RPBE predicts that strontium disilicide (space group P6/mmm) has a volume of the unit cell of 71.47 Å³ and a number of atoms in the cell of 3.
PET-OMAD-S (machine-learned potential) predicts that Hf2CN (space group P4/mmm) has a unit cell volume (Z = 1) of 47.15 Å³.
PBEsol predicts that TaV2Sn2C2 (space group R-3m) has a cell volume (hexagonal axes) of 292.5 Å³ and a number of formula units Z of 3.
r2SCAN+rVV10 gives Ga4GeSb2Te (space group I-4) a unit-cell volume (Z = 2) of 436.3 Å³.
r2SCAN predicts that NiCu6 (space group R-3) has a unit-cell volume (hexagonal axes) of 236.3 Å³ and a number of formula units Z of 3.
PET-OMAD-S (machine-learned potential) predicts that AgCd2AlTe4 (space group I-42m) has a unit cell volume of 513.3 Å³ and a number of atoms in the cell of 16.
PBEsol predicts that In3NP2 (space group P3m1) has a volume of the conventional unit cell of 131.4 Å³ and a number of formula units Z of 1.
r2SCAN gives Al4NP2Bi (space group Pmm2) a unit cell volume (8 atoms) of 156.1 Å³.
r2SCAN gives Ni2Pd3Au (space group P4mm) a conventional cell volume (6 atoms) of 83.76 Å³.
r2SCAN+rVV10 predicts that CsZnSb (space group P63/mmc) has a volume of the unit cell (6 atoms) of 213.9 Å³.
HSE06 gives potassium auride (space group Fm-3m) a unit cell volume of 321.3 Å³, a number of atoms in the cell of 8 and a volume per atom of 40.16 Å³.
r2SCAN+rVV10 predicts that ilmenite-type magnesium metastannate has a unit cell volume (hexagonal axes) of 335.7 Å³ and a number of formula units Z of 6.
r2SCAN+U predicts that BaYNiO4 (space group P4/mmm) has a unit cell volume (Z = 2) of 208.7 Å³.
r2SCAN predicts that Hf4CuSi3 (space group Pmm2) has a cell volume of 136.2 Å³, a number of formula units Z of 1 and a volume per atom of 17.02 Å³.
r2SCAN+rVV10 predicts that NaLi4Sb4 (space group Immm) has a volume of the conventional unit cell (18 atoms) of 387.0 Å³.
PBEsol gives MgAu2SiSe4 (space group I-42m) a unit-cell volume (16 atoms) of 389.8 Å³ and a volume per atom of 24.36 Å³.
r2SCAN predicts that calcium nitride (space group C2/m) has a unit-cell volume of 397.6 Å³, a number of atoms in the cell of 20 and a volume per atom of 19.88 Å³.
r2SCAN predicts that Na3Y4CuSe2S6 (space group Cm) has a volume of the unit cell (32 atoms) of 738.9 Å³.
LDA gives PtFe (space group Pm-3m) (remark: not the ground state) a conventional cell volume of 26.50 Å³ and a number of atoms in the cell of 2.
revPBE predicts that FeCoPt3Ni3 (space group P-4m2) has a unit cell volume (Z = 1) of 106.1 Å³.
PBEsol predicts that Ga3AlP4 (space group P3m1) has a volume of the unit cell of 161.5 Å³, a number of formula units Z of 1 and a volume per atom of 20.19 Å³.
EAM (force field) predicts that L10 AuCu (remark: doubtful: it relaxed to a cell whose proportions differ from the given one's by over 8%) has a unit cell volume of 28.22 Å³ and a number of atoms in the cell of 2.
r2SCAN predicts that TaRh4Ga3 (space group I4/mmm) has a volume of the unit cell of 227.8 Å³ and a number of atoms in the cell of 16.
MACE-MPA-0 (machine-learned potential) predicts that Ni3AuSn2 (space group P3m1) has a volume of the unit cell of 203.6 Å³ and a number of atoms in the cell of 12.
r2SCAN predicts that ZnInGaSnN4 (space group P-421m) has a unit cell volume of 215.4 Å³ and a number of atoms in the cell of 16.
PBEsol gives ordered CdSi0.5Ge0.5O3 (space group R3) a unit-cell volume (hexagonal axes) of 326.7 Å³, a number of atoms in the cell of 30 and a volume per atom of 10.89 Å³.
r2SCAN+rVV10 predicts that Mg8In11Sn8As27 (space group I-4m2) has a unit cell volume (108 atoms) of 2992 Å³.
r2SCAN+rVV10 predicts that Ba2OIF (space group Cmme) has a volume of the conventional unit cell of 558.4 Å³ and a number of formula units Z of 4.
r2SCAN gives CaLa8Pd6 (space group R-3) a unit cell volume (hexagonal axes) of 1263 Å³ and a number of formula units Z of 3.
LAK gives K4ZnP2 (space group R-3m) a unit cell volume (hexagonal axes) of 715.5 Å³ and a number of atoms in the cell of 21.
LDA predicts that SiGe5 (space group I-4m2) has a unit cell volume of 256.8 Å³ and a number of formula units Z of 2.
PBEsol predicts that Zn4SeSPo2 (space group I-4) has a unit cell volume of 405.3 Å³ and a number of formula units Z of 2.